Calculated properties

ordered In₀.₄Al₀.₆P₀.₈Sb₀.₂(112̄0) surface in R3m, 8.2 Å film by TASK -> CBM depth below vacuum 3.6 eV